Computed values

r2SCAN+rVV10 gives Sn6SiS2O6 in R3m (remark: doubtful: the cell and its end members may not have kept one structure) an E_mix (ref. Sn6SiO8 and Sn6SiS8, both F-43m) of 13.97 meV per atom.